Simulation summary

When trigonal KSrNpCl₆ [P3̄1c] is calculated with r2SCAN+U, the size of the spin moment per neptunium atom with spin-orbit interaction included is 3.58 μ_B and the total spin moment (SOC included) is 3.88 μB per formula unit.
When monoclinic Rb₂PbUTe₄ [P2/m] is calculated with r2SCAN+rVV10, the size of the spin moment per uranium atom with spin-orbit interaction included is 2.04 μ_B.
We ran r2SCAN+U+rVV10 on orthorhombic NiPt(NH₃)₄(C₂O₄)₂·4H₂O [I222] and found that its size of the spin moment per nickel atom with spin-orbit interaction included is 1.71 μ_B and its total spin moment (SOC included) is 2.00 μB per formula unit.
We ran DFT (r2SCAN) on BaPaUO6 [P-31c] and found that its size of the spin moment per uranium atom with spin-orbit interaction included is 0.82 μ_B and its total spin moment (SOC included) is 0.93 μB per formula unit.